Simulation summary

r2SCAN+rVV10 run on amorphous Hf57Ta43 oxide (remark: a learned potential made the glass) finished: mean Born charge of Hf = 5.18 e, mean Born charge of O = -2.44 e, mean Born charge of Ta = 5.74 e
PBE0 run on cubic indium(III) oxide, vacancy–F complex (V_In–F_O) (remark: the host may rearrange around F_O–v_In(+2); the host may rearrange around F_O–v_In(+1)) finished: double donor level (2+/+) above E_v = 0.97 eV
Boltzmann equation in r2SCAN run on AuLuS2 (space group P6_3/mmc) finished: wave-like tunneling fraction of the lattice thermal conductivity at room temperature from the Boltzmann transport equation with r2SCAN = 1.39 %, κ_L,max/κ_L,min at room temperature (r2SCAN, BTE) = 1.68, κ_lat along the lowest-conductivity axis (T = 300 K, BTE, r²SCAN) = 5.15 W/m-K, mean relative spectral width of the phonon modes at room temperature from Boltzmann transport theory at the r²SCAN level = 1.28 %, average κ_L (r2SCAN, 300 K) = 6.3 W/m-K
r²SCAN run on CoPrSi (space group P4/nmm) finished: imaginary part of the interband dielectric function at 3 eV = 13, imaginary part of the interband dielectric function at 5 eV = 9.7
r²SCAN run on quaternary Heusler MnFeNiGa (space group F-43m) finished: C11 = 165 GPa, C12 = 123 GPa, C44 = 127 GPa
r²SCAN run on amorphous Zr54Ti21Fe18Ni7 (remark: a learned potential made the glass) finished: density = 6.48 g/cm³
r²SCAN run on Cu2MgAlS4 (space group I-42m) finished: mean Cu Bader volume = 13.7 Å3, mean Mg Bader volume = 6.2 Å3, mean Al Bader volume = 5.3 Å3, mean S Bader volume = 28.9 Å3
DFT-LDA run on O9PbSn2Sr3 (space group P-3m1) finished: density of states within about 0.4 eV of the Fermi energy = 0.233 states/eV per atom
r²SCAN run on SbP3O9 (space group Cc) finished: bulk elastic modulus = 44 GPa
HSE run on cubic perovskite LAO finished: high-frequency relative permittivity = 4.22, optical refractive index = 2.05, optical anisotropy Δn = 0.000, sub-gap reflectivity R = 0.119, electronic polarisability = 6.71 Å³ per formula unit [measured: LaAlO3 (R-3c): refractive index 2 (single crystal, at 611 nm); LaAlO3 (phase not stated): electronic permittivity 4]
DD-r2SCANH with spin-orbit coupling run on B6Be4O12Se (space group I-43m) finished: calculated E_g = 10.06 eV
MS-B86bl run on cesium zirconium iodide (Cs2ZrI6) (space group Fm-3m) finished: ΔE_f = -1.33 eV/atom